Computed values

| formula | space group | theory | modulus of rigidity [GPa] | E [GPa] | Poisson ratio | volumetric mass density [g cm⁻³] | bulk modulus [GPa] | AU |
|---|---|---|---|---|---|---|---|---|
| PbCo2(HPO3)3 | Cm | r2SCAN+U | 33.3 | 87.7 | 0.31 | 4.50 | 69.0 | 2.3 |